DFT results

At the r2SCAN+rVV10 level, Al2Hf3N6 (R-3m) shows a magnetic moment per formula unit of 0.00 μB.
At the r²SCAN level, Li5RhO5 (C2/m, monoclinic) shows a magnetic moment per formula unit of 0.00 μB.
According to r2SCAN+U, Ag3CrBr2F6 (P-1, triclinic) has a magnetic moment per formula unit of 0.00 μB.
At the r²SCAN level, La6TaO12 (R-3, rhombohedral) shows a magnetic moment per formula unit of 1.00 μB.